With PBEsol with spin–orbit coupling, we obtain for La5PtSe4 (space group I4/mmm) a temperature coefficient of resistivity at room temperature of 0.35 % per K, a volume resistivity at 77 K of 9.5 μΩ-cm, a resistivity of a 8 nm nanowire along the most favorable of the three axes at room temperature of 59 μΩ-cm, a current-weighted MFP at room temperature of 6.1 nm, a Drude relaxation time at room temperature of 11 fs and an electronic part of the thermal conductivity at room temperature derived from the electrical resistivity via the W–F law of 16 W/(m·K).

Calculations on TiTaC2 (space group R-3m) with r2SCAN meta-GGA yield a temperature coefficient of resistivity at room temperature of 0.46 % per K, a volume resistivity at 77 K of 1.4 μΩ-cm, a resistivity of a 8 nm nanowire along the most favorable of the three axes at room temperature of 29 μΩ-cm, a current-weighted MFP at room temperature of 6.4 nm, a Drude relaxation time at room temperature of 7.9 fs and an electronic part of the thermal conductivity at room temperature derived from the electrical resistivity via the W–F law of 48 W/(m·K).

Calculations on orthorhombic La₃SnTe₂ (space group Immm, No. 71) with PBEsol with spin–orbit coupling yield a temperature coefficient of resistivity at room temperature of 0.35 % per K, a volume resistivity at 77 K of 5.6 μΩ-cm, a resistivity of a 8 nm nanowire along the most favorable of the three axes at room temperature of 44 μΩ-cm, a current-weighted MFP at room temperature of 9.8 nm, a Drude relaxation time at room temperature of 17 fs and an electronic part of the thermal conductivity at room temperature derived from the electrical resistivity via the W–F law of 25 W/(m·K).

With r2SCAN meta-GGA, we obtain for BaMg2GaSi (space group I4mm) a temperature coefficient of resistivity at room temperature of 0.37 % per K, a volume resistivity at 77 K of 3.5 μΩ-cm, a resistivity of a 8 nm nanowire along the most favorable of the three axes at room temperature of 37 μΩ-cm, a current-weighted MFP at room temperature of 12 nm, a Drude relaxation time at room temperature of 16 fs and an electronic part of the thermal conductivity at room temperature derived from the electrical resistivity via the W–F law of 33 W/(m·K).

With r2SCAN meta-GGA, we obtain for Sc2AlSi2 (space group P4/mbm) a temperature coefficient of resistivity at room temperature of 0.41 % per K, a volume resistivity at 77 K of 2.4 μΩ-cm, a resistivity of a 8 nm nanowire along the most favorable of the three axes at room temperature of 45 μΩ-cm, a current-weighted MFP at room temperature of 9.0 nm, a Drude relaxation time at room temperature of 17 fs and an electronic part of the thermal conductivity at room temperature derived from the electrical resistivity via the W–F law of 27 W/(m·K).